{"formula": "ZnGa2Se2S2", "sg": "C2", "case": "electrons", "xc": "r2SCAN with spin–orbit coupling", "maximum power factor per unit relaxation time (PF/τ) for Seebeck magnitudes ≥ 100 μV/K at 300 K [×10¹⁰ W/(m K² s)]": 1.8, "maximum power factor per unit relaxation time (PF/τ) for Seebeck magnitudes ≥ 100 μV/K at 600 K [×10¹⁰ W/(m K² s)]": 5.1, "maximum power factor per unit relaxation time (PF/τ) for Seebeck magnitudes ≥ 100 μV/K at 900 K [×10¹⁰ W/(m K² s)]": 20}
{"formula": "CuAgZr4", "sg": "Cmmm", "xc": "r2SCAN+rVV10", "formation energy from the elements [eV atom⁻¹]": -0.10}
{"formula": "Gd2B4O9", "sg": "P-1", "xc": "r²SCAN", "shear modulus [GPa]": 87, "Young's modulus of elasticity [GPa]": 221}
{"formula": "Sn4IrRh", "sg": "P4/mmm", "xc": "r²SCAN", "mean atomic volume [Å3/atom]": 21.4}
{"formula": "Sc3AsTe3", "sg": "P63/m", "case": "at 300 kelvin", "xc": "r2SCAN+rVV10", "remark": "metallic, and in good metals electrons carry most of the heat; the lattice part leaves out scattering by electrons, so may be too high", "κ_L along a [W/(m K)]": 1.7, "lattice thermal conductivity along [010] [W/(m K)]": 1.7, "κ_ph ∥ c [W/(m K)]": 4.7}
{"formula": "VCr2Ru", "sg": "F-43m", "xc": "r²SCAN", "bulk modulus K [GPa]": 164}
{"formula": "I-copper tungsten sulfide", "xc": "PBEsol, with HSE06's band energies", "μ(m*_DOS/m_0)^(3/2) for electrons [cm²/(V s)]": 130, "electron mobility along the c axis of a tetragonal, trigonal or hexagonal crystal [cm²/(V s)]": 9}
{"formula": "FeCa2O4", "sg": "I4/mmm", "xc": "r2SCAN+U", "Fe 3d orbital occupancy per atom": 5.6, "E_F-referenced center of mass of the occupied Fe 3d partial DOS [eV]": -6.45, "O 2p orbital occupancy per atom": 5.2, "E_F-referenced center of mass of the occupied O 2p partial DOS [eV]": -3.06}
{"formula": "CuBSeS", "sg": "Cc", "case": "at 300 kelvin", "xc": "r²SCAN", "size of cubic forces relative to harmonic forces in per cent for classical thermal motion": 16, "percent 4-phonon contribution to τ⁻¹ of heat-carrying phonons": 6, "off-diagonal contribution to lattice thermal conductivity in percent": 2}
{"formula": "orthorhombic lead bismuth niobate", "xc": "r²SCAN", "E_hull [meV/atom]": 0.0, "cohesive energy of the solid [eV atom⁻¹]": 5.43, "crystal density [g/cc]": 8.04, "ΔE_f with SOC [eV atom⁻¹]": -2.069}
{"formula": "Ba2ZnP2O8", "sg": "P-3m1", "case": "(10-11)-oriented surface", "xc": "G0W0 from r2SCAN, with the vacuum from r2SCAN", "remark": "the crystal distorts in a learned potential", "G0W0 ionization potential of the most stable surface [eV]": 7.18, "EA (G0W0, most stable surface) [eV]": -0.35}
{"formula": "KTa0.25Sb0.75O3/CaZrO3 on KTa0.25Sb0.75O3(001)", "xc": "a dielectric-dependent hybrid with spin–orbit coupling", "valence band discontinuity ΔE_v (positive if higher in KTa0.25Sb0.75O3) [eV]": -0.083, "theoretical energy gap of KTa0.25Sb0.75O3 [eV]": 3.131, "theoretical energy gap of CaZrO3 [eV]": 6.188}
{"formula": "Y2Ru5SnSi2", "sg": "P4/mbm", "xc": "r²SCAN", "formation energy from the elements [eV atom⁻¹]": -0.69}
{"formula": "a-Ti0.55N0.25Si0.2", "xc": "r²SCAN", "remark": "a learned potential made the glass; not converged", "thermoelectric power (TEP) at 300 K [μV/K]": -2.6}
{"formula": "Nb3MnBa4O12", "sg": "Im-3m", "xc": "r²SCAN", "mean atomic volume [Å3/atom]": 13.9}
{"formula": "Zr3HfN", "sg": "Pmn21", "xc": "r²SCAN", "bulk modulus K [GPa]": 126}